DFT results

Ag2CaMg5 (No. 71) | PBEsol | volume of the conventional unit cell 361.1 Å³ | number of atoms in the cell 16
NaO (No. 189) | PBEsol | unit cell volume 147.9 Å³ | number of atoms in the cell 12